DFT results

crystal & symmetry & case & theory & variation of the optical absorption onset with polarisation [eV] & linear absorption coefficient at a wavelength of 589 nm [per μm] & photovoltaic efficiency limit for an absorber thickness of 500 nm [%] & independent-particle electronic dielectric constant & Abbe number \\
\hline
Al$_{2}$Si$_{2}$B$_{2}$O$_{10}$N$_{2}$PH & P1, No. 1 & gap: HSE06, wavelength: 589, thickness: 500 & r2SCAN with independent particles and HSE06's gap & 1.83 & 0.00 & 0.0 & 2.55 & 60.1 \\